First-principles data

With r2SCAN+U, we obtain for Cr(BF4)2 (C2/c) a net magnetic moment of 4.00 μB/formula unit.
With r²SCAN, we obtain for glaserite-type thallous molybdate a net magnetic moment of 0.00 μB/formula unit.
Calculations on BiVO3 (P4mm) with GGA-PBE (remark: another spin order may be lower) yield a net magnetic moment of 1.84 μB/formula unit.
Calculations on MnCoAl5 (P4/mmm) with GGA-PBEsol yield a net magnetic moment of 2.82 μB/formula unit.
Calculations on RbTiI3 (P63/mmc) with r2SCAN+rVV10 yield a net magnetic moment of 0.00 μB/formula unit.
With r2SCAN+U, we obtain for Li2Zn6FeAlO8(CO3)2 (Pc) a net magnetic moment of 0.00 μB/formula unit.
Calculations on FeHfTa4O13 (Cm) with GGA-PBE yield a net magnetic moment of 4.00 μB/formula unit.